Calculated properties

According to PBE0, Al on Y's site next to Ge on Y's site in cubic Y2O3 [Ia-3] (remark: the host may rearrange around Al_Y–Ge_Y(+3)) has an association energy (positive if bound) for ($\mathrm{Al_{Y}}$–$\mathrm{Ge_{Y}}$)$^{•••}$ from $\mathrm{Al_{Y}}^{••}$ + $\mathrm{Ge_{Y}}^{•}$ of 0.40 eV.